DFT results

When CoZr$_2$ (space group I4/mmm, no. 139) is calculated with N12, the unit cell volume (Z = 2) is 106.9 Å³.

When CaNiSb2 (space group P4/nmm) is calculated with r2SCAN, the unit cell volume is 187.3 Å³, the number of formula units Z is 2 and the volume per atom is 23.42 Å³.

When Al$_4$In$_2$N$_3$As$_3$ (space group P3m1, no. 156) is calculated with r2SCAN, the unit cell volume is 213.3 Å³ and the number of atoms in the cell is 12.

When NbAu$_3$Mg$_2$O$_6$ (space group C2/m, no. 12) is calculated with HSE06, the unit cell volume is 309.6 Å³, the number of formula units Z is 2 and the volume per atom is 12.90 Å³.